compound, space group, system, method, remark, defect formation enthalpy with the Fermi energy at midgap [eV]
AlPd₂Ti₂Sb, "I4̄2d, No. 122", "vacant palladium site (Va_Pd), at the allowed chemical potentials that minimize its formation energy", r²SCAN with HSE06 band edges, further charges may be stable, 2.11
Zn₃MgS₄, "I4̄2m, No. 121", "vacant magnesium site (Va_Mg), at the allowed chemical potentials that minimize its formation energy", r²SCAN with HSE06 band edges, further charges may be stable, 1.40